Calculated properties

compound & symmetry & theory & remark & result \\
\hline
Y5Cu6 & Cmmm, No. 65 & r2SCAN & - & unit cell volume (Z = 2) 455.8 Å³ \\
NbMoSe3Te & P3m1 & HSE06+D3(BJ) & - & unit cell volume 122.7 Å³; number of formula units Z 1; volume per atom 20.44 Å³ \\
Sr3Cd2As2Se2 & Pnnm, No. 58 & r²SCAN+rVV10 & - & unit cell volume (Z = 2) 505.8 Å³; volume per atom 28.10 Å³ \\
PdTe & Fm-3m, No. 225 & optB88-vdW & - & unit cell volume 182.2 Å³; number of formula units Z 4 \\
Ni7Ga & I4/mmm, No. 139 & HSE06 & doubtful & unit cell volume (Z = 2) 178.1 Å³; volume per atom 11.13 Å³ \\
NiPd3O6 & Immm, No. 71 & r²SCAN+U & - & unit cell volume (40 atoms) 433.2 Å³ \\
MoPtSi & Pnma, No. 62 & r2SCAN & - & unit cell volume 173.2 Å³; number of atoms in the cell 12; volume per atom 14.43 Å³ \\
Fe3Co4Ga & P4/mmm & r2SCAN & - & unit cell volume 91.76 Å³; number of formula units Z 1 \\
La2Bi2In2O & I4/mmm, No. 139 & HSE06 & - & unit cell volume (14 atoms) 413.3 Å³; volume per atom 29.52 Å³ \\
LaYMg2 & Fm-3m, No. 225 & r2SCAN & - & unit cell volume 473.1 Å³; number of formula units Z 4; volume per atom 29.57 Å³ \\
Ni3Cu2Ag3Sn4 & P2/m, No. 10 & BLYP & doubtful: it relaxed to a cell whose proportions differ from the given one's by over 8% & unit cell volume 228.1 Å³; number of atoms in the cell 12; volume per atom 19.01 Å³ \\
CaSc2O4 & Fd-3m & MACE-MPA-0+D3(BJ) (machine-learned potential) & - & unit cell volume 748.0 Å³; number of atoms in the cell 56 \\
rutile-type ZrO2 & - & PBEsol & - & unit cell volume (Z = 2) 76.40 Å³ \\
CoPtMn & Imm2, No. 44 & PET-OMat-S (machine-learned potential) & - & unit cell volume (6 atoms) 71.79 Å³ \\
HfPt3S3Se5 & Pm & PBE+D3(BJ) & - & unit cell volume 246.4 Å³; number of atoms in the cell 12; volume per atom 20.54 Å³ \\
LaMg7Ni5 & Imm2, No. 44 & r2SCAN & - & unit cell volume 440.2 Å³; number of formula units Z 2 \\
SrZn2AlGe & Fmm2, No. 42 & HSE06 & - & unit cell volume 414.9 Å³; number of atoms in the cell 20; volume per atom 20.75 Å³ \\
Zr2TiNbGe2 & P-4m2, No. 115 & PBEsol & - & unit cell volume 107.2 Å³; number of atoms in the cell 6 \\
NaBC & P6_3/mmc, No. 194 & r²SCAN+rVV10 & - & unit cell volume 56.40 Å³; number of atoms in the cell 6 \\
Li2PdSe2 & Immm, No. 71 & PBE & - & unit cell volume 215.8 Å³; number of formula units Z 2 \\
Ba2La2Cu4O9 & Amm2, No. 38 & r2SCAN & - & unit cell volume 479.1 Å³; number of atoms in the cell 34 \\
Ti2As & P4/nmm, No. 129 & r2SCAN & - & unit cell volume 95.18 Å³; number of formula units Z 2 \\
CdZn4S2Te3 & Cm, No. 8 & r2SCAN & - & unit cell volume (20 atoms) 516.6 Å³ \\
BiMnS2Br & C2/m, No. 12 & r²SCAN+rVV10 & - & unit cell volume (Z = 4) 463.2 Å³; volume per atom 23.16 Å³ \\
Ge3Nb3N4O6 & Amm2 & SevenNet-0 (machine-learned potential) & - & unit cell volume (Z = 2) 389.8 Å³ \\
Ti6CrSb2 & P-62m, No. 189 & r2SCAN & - & unit cell volume (9 atoms) 160.4 Å³ \\
Ta7Mo & P4/mmm, No. 123 & r2SCAN & - & unit cell volume (8 atoms) 141.4 Å³ \\
Mg7Sn & P-6m2 & r2SCAN & - & unit cell volume (8 atoms) 180.3 Å³; volume per atom 22.54 Å³ \\
Hf2Cu2SnSiP2 & P-4m2 & PET-MAD-S 1.6 (machine-learned potential) & - & unit cell volume 127.9 Å³; number of formula units Z 1 \\
CdPb2Cl6 & P-31m & PET-OMat-S (machine-learned potential) & - & unit cell volume (9 atoms) 270.8 Å³; volume per atom 30.09 Å³ \\
In3GaN4 & P-43m, No. 215 & PET-OMat-S (machine-learned potential) & - & unit cell volume 119.3 Å³; number of formula units Z 1 \\
LiAgF2 & R-3m, No. 166 & r2SCAN & - & unit cell volume (hexagonal axes) 142.2 Å³; number of formula units Z 3 \\